Formula & Space group & Case & Theory & Remark & Result \\
\hline
yttrium disilicide (YSi2) & P6/mmm, hexagonal & Se in dilute solid solution & DFT-r2SCAN & it replaces Si & enthalpy of solution at saturation 2.43 eV; ΔV on adding the solute 14.5 Å³ per solute atom; binding energy E_b of the most strongly bound adjacent solute–vacancy pair 1.24 eV \\
HfCrP & Pnma & dilute Zr solute & DFT-r2SCAN & it replaces Hf & enthalpy of solution at saturation 0.06 eV; ΔV on adding the solute 1.6 Å³ per solute atom; impurity magnetic moment 0.1 μB \\
SrCo2Al9 & P6/mmm, hexagonal & Sn in dilute solid solution & DFT-r2SCAN & it replaces Al & enthalpy of solution at saturation 0.37 eV; ΔV on adding the solute 5.3 Å³ per solute atom \\
yttrium hexaboride (YB6) & Pm-3m, cubic & dilute Ti at the Y position & DFT-r2SCAN & - & enthalpy of solution at saturation 2.98 eV; ΔV on adding the solute 1.7 Å³ per solute atom; impurity magnetic moment 1.1 μB \\
Ca2RhCu3 & R-3m, rhombohedral & Si in dilute solid solution & DFT-r2SCAN & it replaces Cu & enthalpy of solution at saturation 0.71 eV; ΔV on adding the solute 1.1 Å³ per solute atom \\
FeIr3 & Pm-3m, cubic & Sn in dilute solid solution & DFT-r2SCAN & it replaces Ir & enthalpy of solution at saturation 0.79 eV; ΔV on adding the solute 5.8 Å³ per solute atom \\
Tm6Cu16Al7 & Fm-3m, cubic & V in dilute solid solution & DFT-r2SCAN & it replaces Cu; 4f moments left out & enthalpy of solution at saturation 0.70 eV; ΔV on adding the solute 5.2 Å³ per solute atom; impurity magnetic moment 2.1 μB \\
Ti3InN & Pm-3m & dilute O solute on N's site & DFT-r2SCAN & - & enthalpy of solution at saturation 0.33 eV; ΔV on adding the solute 0.5 Å³ per solute atom \\